With DFT-r2SCAN, we obtain for HfNbMoAl in F-43m a ΔEf of -0.23 eV atom⁻¹. With r2SCAN+rVV10, we obtain for amorphous Ti83Pb17 oxide (remark: a learned potential made the glass) a density (d) of 4.896 g/cm^3, a Young's modulus of 94.395 GPa, an average cation coordination of 5.790, a mean bond length of 2.078 Å and a per-atom formation energy of -3.072 eV atom⁻¹. Calculations on O12 Sc1 W1 Y5 in P1, #1 with r2SCAN+rVV10 yield a volume per atom of 13.1 Å^3/atom. With DFT-PBEsol, we obtain for Ag1 F1 Pb1 Te1 in P4/nmm, #129 (under an applied pressure of 3 GPa) a softest optical mode frequency at q = 0 (negative if unstable) of 44.69 cm^-1, an average high-frequency dielectric constant of 12.31 and a n∞ (orientational average) of 3.508. With DFT-r2SCAN, we obtain for Ge2 Nd1 Pt2 in P4/nmm, #129 a theoretical density of 11.9 g/cm^3. Calculations on Ce2 N6 Pm1 Sm3 in C2/m, #12 with DFT-r2SCAN yield a Sm 5d electron count per atom (filled states) of 1.5, a Sm 5d-band center vs. EF (occupied states) of -2.80 eV, a N 2p electron count per atom (filled states) of 4.0 and a N 2p-band center vs. EF (occupied states) of -2.76 eV. With SevenNet-0 (machine-learned potential), we obtain for Al1 Au1 O2 in Pna2_1, #33 a G_VRH of 29.38 GPa, a VRH-averaged elastic modulus E of 72.67 GPa, a Poisson's ratio νH in the Hill approximation of 0.237, a speed of sound (longitudinal, polycrystalline) of 3.538 km/s, a polycrystalline transverse sound velocity of 2.078 km/s and a θD from elastic constants of 274.4 K. Calculations on chalcostibite CuSbS2 in Pnma with DFT-r2SCAN (remark: of the electrons alone, at long wavelengths) yield a refractive index of 3.46 and a birefringence magnitude of 0.172.